Crystal & Functional & Remark & Vibrational entropy at 300 K [k_B per atom] & Zero-point energy [meV/atom] \\
\hline
a-B$_{46}$C$_{15}$N$_{10}$H$_{29}$ (2.484 g/cc) & r²SCAN+rVV10 & a learned potential made the glass; the glass is under strong stress & 0.583 & 193 \\
Fe$_{52}$Cr$_{25}$B$_{23}$ metallic glass & r2SCAN & a learned potential made the glass & 2.92 & 50.7 \\
amorphous Si oxynitride with 11% N & r²SCAN+rVV10 & a learned potential made the glass; the cells have voids & 1.60 & 106 \\
a-Si$_{0.79}$Al$_{0.21}$O$_{0.421}$N$_{0.983}$ & r²SCAN+rVV10 & a learned potential made the glass & 1.32 & 107 \\
amorphous 81SiO$_{2}$-11.9P$_{2}$O$_{5}$-7.1K$_{2}$O (mol%) & r²SCAN+rVV10 & a learned potential made the glass & 1.92 & 101 \\
amorphous 66.7ZnO-27.5SnO$_{2}$-5.8In$_{2}$O$_{3}$ (mol%) & r²SCAN+rVV10 & a learned potential made the glass & 2.69 & 61.0 \\
amorphous In33Ga26Sn22Zn19 oxide & r²SCAN+rVV10 & a learned potential made the glass & 2.56 & 64.6 \\
a-Sb$_{11}$Te$_{69}$Se$_{11}$S$_{9}$ & r²SCAN+rVV10 & a learned potential made the glass & 5.93 & 18.9 \\
amorphous 56HfO$_{2}$-29.7SiO$_{2}$-14.3La$_{2}$O$_{3}$ (mol%) & r²SCAN+rVV10 & a learned potential made the glass & 2.41 & 73.3 \\
amorphous N43Si31H26 at 2.112 g/cm³ & r²SCAN+rVV10 & a learned potential made the glass & 1.175 & 153 \\
a-Sb$_{43}$Ge$_{11}$Se$_{25}$Te$_{21}$ & r²SCAN+rVV10 & a learned potential made the glass & 5.58 & 20.4 \\
amorphous 80.2Ta$_{2}$O$_{5}$-19.8HfO$_{2}$ (mol%) & r²SCAN+rVV10 & a learned potential made the glass & 2.48 & 71.3 \\
a-Si$_{50}$N$_{50}$ (2.854 g/cc) & r²SCAN+rVV10 & a learned potential made the glass & 1.35 & 101 \\
amorphous 78.8SiO$_{2}$-12.7Al$_{2}$O$_{3}$-8.5B$_{2}$O$_{3}$ (mol%) & r²SCAN+rVV10 & a learned potential made the glass; the cells have voids & 1.67 & 105 \\
Co$_{65}$Zr$_{20}$B$_{15}$ metallic glass & r2SCAN & a learned potential made the glass & 3.38 & 42.6 \\
amorphous Zr48Ta42Hf10 oxide & r²SCAN+rVV10 & a learned potential made the glass & 2.33 & 70.1 \\